r2SCAN+rVV10 gives K3La2ErSe6 [C2/m] a volume of the conventional unit cell of 732.2 Å³, a number of formula units Z of 2 and a volume per atom of 30.51 Å³.
PBE predicts that orthorhombic LuRbBr4 [Cmc2_1, orthorhombic] has a volume of the conventional unit cell (24 atoms) of 928.1 Å³.